Calculated properties

Formula, Space group, Functional, Absorption threshold for vertical transitions at α = 1 μm⁻¹ [eV], Theoretical offset of the absorption onset above the band gap [eV], Absorption threshold for vertical transitions at α = 10 μm⁻¹ [eV], Coefficient of direct absorption for 589 nm light [per μm], "Ideal solar cell efficiency η (thickness L = 0.5 μm, direct absorption) [%]"
SrCaAl2Si2N6, "P1, No. 1", r2SCAN shifted to the HSE06 gap, 5.12, 0.48, 5.51, 0.00, 0.0
La3BiO7, "Cmcm, No. 63", r2SCAN shifted to the HSE06 gap, 3.27, 0.54, 3.64, 0.00, 2.3
CsUH2Cl8, "P-1, No. 2", r2SCAN+rVV10 shifted to the HSE06 gap, 4.88, 1.11, 5.06, 0.00, 0.0
KCrF3 (potassium chromium trifluoride), "P4/mmm, No. 123", r2SCAN+U shifted to the HSE06 gap, 3.92, 0.21, 6.51, 0.00, 0.1
C10H16N10S2Zn, "C2/c, No. 15", r2SCAN+rVV10 shifted to the HSE06 gap, 5.71, 0.05, 5.82, 0.00, 0.0
Li3In(AsO4)2, "C2/m, No. 12", r2SCAN shifted to the HSE06 gap, 5.08, 0.60, 5.90, 0.00, 0.0
C9H12N4O, "P2_1, No. 4", r2SCAN+rVV10 shifted to the HSE06 gap, 4.54, 0.01, 4.54, 0.00, 0.0
K3Tl3CaBr8, "R-3m, No. 166", r2SCAN+rVV10 shifted to the HSE06 gap, 4.47, 0.11, 5.02, 0.00, 0.0
Li3LaI6, C2, r2SCAN shifted to the HSE06 gap with spin–orbit coupling, 3.96, 0.27, 4.31, 0.00, 0.1
K2ZrF6, C2/c, r2SCAN shifted to the HSE06 gap, 8.40, 0.40, 8.75, 0.00, 0.0
CaAgRhF6, "P4_2nm, No. 102", r2SCAN shifted to the HSE06 gap, 3.89, 0.04, 4.05, 0.00, 0.1
BaGa2Cl8, "P2/c, No. 13", r2SCAN+rVV10 shifted to the HSE06 gap, 6.05, 0.14, 6.53, 0.00, 0.0
Rb3Ac(BO3)2, "P-3m1, No. 164", r2SCAN shifted to the HSE06 gap, 5.58, 1.24, 7.05, 0.00, 0.0
KBaPaO4, "I4mm, No. 107", r2SCAN shifted to the HSE06 gap with spin–orbit coupling, 5.23, 0.53, 6.11, 0.00, 0.0
C2H18CoN2O12S2, "P-1, No. 2", r2SCAN+U+rVV10 shifted to the HSE06 gap, 6.04, 1.00, 7.09, 0.00, 0.0
K2Cd3Br8, "C2/m, No. 12", r2SCAN+rVV10 shifted to the HSE06 gap, 4.40, 0.23, 5.10, 0.00, 0.0